Simulation summary

- FeIrTa6 (Pm-3, No. 200): PBEsol+DMFT linear specific heat coefficient γ 13.000 mJ/(mol K²)
- CoCr4Rh (F-43m, No. 216), 1/1 SL: PBEsol+DMFT linear specific heat coefficient γ 12.462 mJ/(mol K²)
- Fe3CoAl4 (P4/mmm), at 8 GPa: PBEsol+DMFT linear specific heat coefficient γ 32.712 mJ/(mol K²)
- TiCo4Cu (F-43m): PBEsol+DMFT linear specific heat coefficient γ 63.96 mJ/(mol K²)
- PdTl2 (I4/mcm): PBEsol+DMFT linear specific heat coefficient γ 2.721 mJ/(mol K²)
- Al2Co2HfIr2Re (P-4m2, No. 115): PBEsol+DMFT linear specific heat coefficient γ 25.632 mJ/(mol K²)
- Cu4MoNi3 (P-4m2, No. 115): PBEsol+DMFT linear specific heat coefficient γ 42.584 mJ/(mol K²)
- FeMnMoZn (F-43m, No. 216), ε_biax = -1.5% in the (001) plane: PBEsol+DMFT linear specific heat coefficient γ 29.272 mJ/(mol K²)
- Cr3Si-type PtTi3: PBEsol+DMFT linear specific heat coefficient γ 16.272 mJ/(mol K²)
- Ni2TeY2 (P-6m2, No. 187), ε_biax = +2% in the (0001) plane: PBEsol+DMFT linear specific heat coefficient γ 10.420 mJ/(mol K²)
- NbRuPdCu (Pmmm): PBEsol+DMFT linear specific heat coefficient γ 2.360 mJ/(mol K²)
- AlGeRu2 (P4/mmm, No. 123): PBEsol+DMFT linear specific heat coefficient γ 4.804 mJ/(mol K²)
- Ta2W3, thin (001)-oriented layer, film thickness ~8 Å, {100}-oriented with respect to the parent cubic axes, Nb in place of the outermost W: PBEsol+DMFT linear specific heat coefficient γ 16.240 mJ/(mol K²)
- Fe3Co5Ni2 (Cm): PBEsol+DMFT linear specific heat coefficient γ 137.3 mJ/(mol K²)
- GeLa2N2Rh2Si (Imma, No. 74), at a pressure of 7.5 GPa: PBEsol+DMFT linear specific heat coefficient γ 6.240 mJ/(mol K²)
- InRu2Ta (P4/mmm, No. 123): PBEsol+DMFT linear specific heat coefficient γ 3.068 mJ/(mol K²)
- NbCrP (P-62m), (10-10) surface, 5.5 Å film: PBEsol+DMFT linear specific heat coefficient γ 13.851 mJ/(mol K²)
- Ag6NiZn (P4/mmm, No. 123): PBEsol+DMFT linear specific heat coefficient γ 15.264 mJ/(mol K²)
- infinite-layer CuO2Sr (P4/mmm, No. 123): PBEsol+DMFT linear specific heat coefficient γ 2.728 mJ/(mol K²)
- CoNiSi2Ti2 (R3m, No. 160), ε_biax = +2% in the (0001) plane: PBEsol+DMFT linear specific heat coefficient γ 12.522 mJ/(mol K²)
- AsRh2SiSr (I4mm, No. 107): PBEsol+DMFT linear specific heat coefficient γ 7.390 mJ/(mol K²)
- AlCo12GaTa2 (I4/mmm, No. 139): PBEsol+DMFT linear specific heat coefficient γ 119.95 mJ/(mol K²)
- PdIrTe3 (Cmc21), (110) surface, 8.0 Å film: PBEsol+DMFT linear specific heat coefficient γ 7.495 mJ/(mol K²)
- MoW4 (I4/m, No. 87), (100) facet, film thickness 7.0 Å: PBEsol+DMFT linear specific heat coefficient γ 9.920 mJ/(mol K²)